Calculated properties

When LiLaGe (P-62m) is calculated with DFT-r2SCAN, the interband ε2 (0.5 eV) is 9.7, the interband ε2 (0.75 eV) is 12, the interband ε2 (1 eV) is 8.2, the interband ε2 (1.25 eV) is 11, the interband ε2 (1.5 eV) is 14 and the interband ε2 (2 eV) is 26.
When Au6ZnAl (P-6m2) is calculated with DFT-r2SCAN, the interband ε2 (3 eV) is 10 and the interband ε2 (5 eV) is 4.7.
When MgPdPtZn (F-43m) is calculated with DFT-r2SCAN, the interband ε2 (0.5 eV) is 66, the interband ε2 (0.75 eV) is 39, the interband ε2 (1 eV) is 14, the interband ε2 (1.25 eV) is 10, the interband ε2 (1.5 eV) is 10 and the interband ε2 (2 eV) is 11.
We ran DFT-r2SCAN on Ba5CaMg4 (P4/mmm) and found that its interband ε2 (3 eV) is 6.2 and its interband ε2 (5 eV) is 2.0.
When YZr2Cu4Ge4 (Immm) is calculated with DFT-r2SCAN, the interband ε2 (0.5 eV) is 44, the interband ε2 (0.75 eV) is 26, the interband ε2 (1 eV) is 19, the interband ε2 (1.25 eV) is 18, the interband ε2 (1.5 eV) is 20 and the interband ε2 (2 eV) is 22.
We ran DFT-r2SCAN on Co3SnN (Fd-3m) and found that its interband ε2 (3 eV) is 16 and its interband ε2 (5 eV) is 9.0.
When La3Ni8Cu (R3m) is calculated with DFT-r2SCAN, the interband ε2 (0.5 eV) is 61, the interband ε2 (0.75 eV) is 51, the interband ε2 (1 eV) is 50, the interband ε2 (1.25 eV) is 45, the interband ε2 (1.5 eV) is 34 and the interband ε2 (2 eV) is 23.
We ran r2SCAN+rVV10 on Sr2Pt2Bi3 (C2/m) and found that its interband ε2 (0.5 eV) is 77, its interband ε2 (0.75 eV) is 40, its interband ε2 (1 eV) is 27, its interband ε2 (1.25 eV) is 23, its interband ε2 (1.5 eV) is 22 and its interband ε2 (2 eV) is 20.
When Zr2PN (P63/mmc) is calculated with DFT-r2SCAN, the interband ε2 (0.5 eV) is 57, the interband ε2 (0.75 eV) is 49, the interband ε2 (1 eV) is 40, the interband ε2 (1.25 eV) is 31, the interband ε2 (1.5 eV) is 25 and the interband ε2 (2 eV) is 18.
We ran DFT-r2SCAN on AgAuIn (I4mm) and found that its interband ε2 (3 eV) is 9.4 and its interband ε2 (5 eV) is 3.4.
When LaMgSi (Pnma) is calculated with DFT-r2SCAN, the interband ε2 (0.5 eV) is 37, the interband ε2 (0.75 eV) is 19, the interband ε2 (1 eV) is 15, the interband ε2 (1.25 eV) is 19, the interband ε2 (1.5 eV) is 21 and the interband ε2 (2 eV) is 20.
When TaWSe4 (P-6m2) is calculated with r2SCAN+rVV10, the interband ε2 (3 eV) is 14 and the interband ε2 (5 eV) is 12.
We ran DFT-r2SCAN on Nb12SnSb3 (Pmmm) and found that its interband ε2 (0.5 eV) is 83, its interband ε2 (0.75 eV) is 56, its interband ε2 (1 eV) is 41, its interband ε2 (1.25 eV) is 40, its interband ε2 (1.5 eV) is 39 and its interband ε2 (2 eV) is 27.
When Sc3Al5 (Cmcm) is calculated with DFT-r2SCAN, the interband ε2 (0.5 eV) is 84, the interband ε2 (0.75 eV) is 51, the interband ε2 (1 eV) is 34, the interband ε2 (1.25 eV) is 23, the interband ε2 (1.5 eV) is 20 and the interband ε2 (2 eV) is 18.
We ran DFT-r2SCAN on Sc2Hf2Rh3 (R-3m) and found that its interband ε2 (0.5 eV) is 12, its interband ε2 (0.75 eV) is 18, its interband ε2 (1 eV) is 21, its interband ε2 (1.25 eV) is 26, its interband ε2 (1.5 eV) is 27 and its interband ε2 (2 eV) is 18.
We ran DFT-r2SCAN on Y4Ga5Ge2 (P2/m) and found that its interband ε2 (0.5 eV) is 55, its interband ε2 (0.75 eV) is 41, its interband ε2 (1 eV) is 32, its interband ε2 (1.25 eV) is 24, its interband ε2 (1.5 eV) is 18 and its interband ε2 (2 eV) is 16.
We ran DFT-r2SCAN on SrSc2Ga4 (Immm) and found that its interband ε2 (0.5 eV) is 26, its interband ε2 (0.75 eV) is 20, its interband ε2 (1 eV) is 25, its interband ε2 (1.25 eV) is 28, its interband ε2 (1.5 eV) is 22 and its interband ε2 (2 eV) is 14.
We ran DFT-r2SCAN on LaSn4 (Imma) and found that its interband ε2 (0.5 eV) is 156, its interband ε2 (0.75 eV) is 97, its interband ε2 (1 eV) is 68, its interband ε2 (1.25 eV) is 47, its interband ε2 (1.5 eV) is 34 and its interband ε2 (2 eV) is 22.
We ran DFT-r2SCAN on Ca2YPt2 (P4/mbm) and found that its interband ε2 (0.5 eV) is 46, its interband ε2 (0.75 eV) is 31, its interband ε2 (1 eV) is 18, its interband ε2 (1.25 eV) is 26, its interband ε2 (1.5 eV) is 26 and its interband ε2 (2 eV) is 16.
We ran DFT-r2SCAN on La2Mg3Zn2 (C2/m) and found that its interband ε2 (0.5 eV) is 65, its interband ε2 (0.75 eV) is 50, its interband ε2 (1 eV) is 47, its interband ε2 (1.25 eV) is 34, its interband ε2 (1.5 eV) is 29 and its interband ε2 (2 eV) is 23.
When Ga3Bi (P63/mmc) is calculated with DFT-r2SCAN, the interband ε2 (3 eV) is 13 and the interband ε2 (5 eV) is 2.4.
We ran DFT-r2SCAN on La2Cu3Si5 (Ibam) and found that its interband ε2 (3 eV) is 16 and its interband ε2 (5 eV) is 8.8.
We ran DFT-r2SCAN on MoIr2 (Pnma) and found that its interband ε2 (3 eV) is 36 and its interband ε2 (5 eV) is 14.
We ran DFT-r2SCAN on Mg2PtSi2 (C2/m) and found that its interband ε2 (0.5 eV) is 54, its interband ε2 (0.75 eV) is 28, its interband ε2 (1 eV) is 20, its interband ε2 (1.25 eV) is 15, its interband ε2 (1.5 eV) is 15 and its interband ε2 (2 eV) is 16.
When BaCuZn (P63/mmc) is calculated with DFT-r2SCAN, the interband ε2 (0.5 eV) is 34, the interband ε2 (0.75 eV) is 33, the interband ε2 (1 eV) is 39, the interband ε2 (1.25 eV) is 29, the interband ε2 (1.5 eV) is 15 and the interband ε2 (2 eV) is 9.1.
When Sr2MgNi2 (Immm) is calculated with DFT-r2SCAN, the interband ε2 (3 eV) is 9.2 and the interband ε2 (5 eV) is 1.9.
We ran DFT-r2SCAN on NiRuIr2 (P4/mmm) and found that its interband ε2 (3 eV) is 20 and its interband ε2 (5 eV) is 5.7.
We ran DFT-r2SCAN on LaRh2Zn9 (I41/amd) and found that its interband ε2 (3 eV) is 12 and its interband ε2 (5 eV) is 5.8.
When FeCoAlGe (F-43m) is calculated with DFT-r2SCAN, the interband ε2 (3 eV) is 9.0 and the interband ε2 (5 eV) is 8.2.
We ran DFT-r2SCAN on ZrTi3Sb2As2 (P3m1) and found that its interband ε2 (3 eV) is 16 and its interband ε2 (5 eV) is 8.8.
When NiPd3Se4 (P42/m) is calculated with DFT-r2SCAN, the interband ε2 (0.5 eV) is 5.0, the interband ε2 (0.75 eV) is 12, the interband ε2 (1 eV) is 16, the interband ε2 (1.25 eV) is 20, the interband ε2 (1.5 eV) is 22 and the interband ε2 (2 eV) is 18.
We ran DFT-r2SCAN on YZrMo4 (F-43m) and found that its interband ε2 (0.5 eV) is 80, its interband ε2 (0.75 eV) is 43, its interband ε2 (1 eV) is 44, its interband ε2 (1.25 eV) is 43, its interband ε2 (1.5 eV) is 49 and its interband ε2 (2 eV) is 37.